Mg3Pd7 (space group C2/m) by r²SCAN => DOS at EF 0.59 per eV per atom
ZrAl4C4 (space group P-3m1, No. 164) by r²SCAN => DOS at EF 0.14 per eV per atom